Crystal & Symmetry & Theory & Result \\
\hline
SnZnSc$_2$N$_4$ & Pm & DFT-LDA & unit cell volume 108.2 Å³; number of atoms in the cell 8; volume per atom 13.52 Å³ \\
TiAsH & P-6m2 & r²SCAN+rVV10 & unit cell volume 34.71 Å³; number of formula units Z 1 \\
AlGa$_2$N$_2$P & Imm2 & HSE06 hybrid DFT & unit cell volume 164.3 Å³; number of atoms in the cell 12 \\
Au6SnZn & C2/m & r2SCAN meta-GGA & unit cell volume (16 atoms) 293.8 Å³ \\
HgZn$_2$O$_3$ & C2/m & CAM-B3LYP+SOC & unit cell volume 145.9 Å³; number of formula units Z 2 \\
TiPtAuCu & I-4m2 & EAM (force field) & unit cell volume 120.8 Å³; number of atoms in the cell 8 \\
Rb32ThTi7O32 & P1 & r²SCANh & unit cell volume 1567 Å³; number of atoms in the cell 72; volume per atom 21.77 Å³ \\
AlAu$_2$ & Cmmm & r²SCAN+D3(BJ)-ATM & unit cell volume 196.6 Å³; number of formula units Z 4 \\
Pt2Cu3Al3 & P-6m2 & EAM (force field) & unit cell volume (Z = 1) 115.4 Å³ \\
AgSrSi$_3$ & I4mm & MACE-MPA-0 (machine-learned potential) & unit cell volume (Z = 2) 198.9 Å³ \\
ZnCd$_2$Se$_3$ & I$\bar{4}$m2 & PET-OMAD-S (machine-learned potential) & unit cell volume (12 atoms) 313.3 Å³ \\
Ti8CN3 & Cmmm & r2SCAN meta-GGA & unit cell volume (24 atoms) 299.3 Å³ \\
VZn2Al & C2/m & GGA-PBEsol & unit cell volume 108.4 Å³; number of atoms in the cell 8 \\
Ga5AlP5As & Cm & GGA-PBE & unit cell volume (Z = 2) 525.3 Å³; volume per atom 21.89 Å³ \\
Cd4ZnTe5 & I-4m2 & optB88-vdW & unit cell volume 690.4 Å³; number of formula units Z 2; volume per atom 34.52 Å³ \\
Bi$_2$Au$_3$Ag & R$\bar{3}$m & r²SCAN+rVV10 & unit cell volume (hexagonal axes) 381.6 Å³; number of atoms in the cell 18; volume per atom 21.20 Å³ \\
W$_5$Nb$_4$ & P$\bar{3}$m1 & r2SCAN meta-GGA & unit cell volume 150.4 Å³; number of formula units Z 1 \\
Ni$_3$Nb & Pmmn & RPBE & unit cell volume (Z = 2) 101.4 Å³ \\
TbRhBi & P-62m & r2SCAN meta-GGA & unit cell volume (Z = 3) 200.2 Å³ \\
WTiZr$_2$N$_4$ & C2/m & r2SCAN meta-GGA & unit cell volume 174.3 Å³; number of formula units Z 2 \\
AlY$_4$As$_5$ & I4/m & r2SCAN meta-GGA & unit cell volume (20 atoms) 472.7 Å³ \\
ordered Ga$_{0.5}$Sc$_{0.5}$N & Pmc2$_1$ & SevenNet-l3i5 (machine-learned potential) & unit cell volume 105.5 Å³; number of atoms in the cell 8; volume per atom 13.19 Å³ \\
Ti2MoSe2Te4 & P3m1 & rev-vdW-DF2 & unit cell volume (Z = 1) 227.4 Å³ \\
Cd$_2$Ca$_3$AsP$_3$ & Cm & DFT-LDA & unit cell volume 385.8 Å³; number of formula units Z 2; volume per atom 21.43 Å³ \\
AlVFeO$_4$ & Imma & PBE+U & unit cell volume (28 atoms) 299.9 Å³ \\
willemite-II Si$_3$N$_4$ & - & PBE+D3(BJ) & unit cell volume 268.2 Å³; number of formula units Z 4 \\
BiLi$_2$SbS$_4$ & Pmma & DFT-LDA & unit cell volume 324.3 Å³; number of atoms in the cell 16 \\
Ga$_5$Ni$_2$RhRu$_2$ & R$\bar{3}$m & SevenNet-l3i5 (machine-learned potential) & unit cell volume (hexagonal axes, 30 atoms) 401.5 Å³; volume per atom 13.38 Å³ \\
BaH$_3$BO$_4$ & P$\bar{1}$ & r²SCAN+rVV10 & unit cell volume (18 atoms) 178.6 Å³ \\
LiMoAsO4F2 & P21212 & r²SCAN+rVV10 & unit cell volume (Z = 2) 217.6 Å³ \\
LiRbTeBr$_4$Cl$_2$ & C2 & MACE-MPA-0+D3(BJ) (machine-learned potential) & unit cell volume (Z = 2) 604.1 Å³ \\
Zn$_2$PCl & P$\bar{6}$m2 & DFT-LDA & unit cell volume 76.20 Å³; number of atoms in the cell 4 \\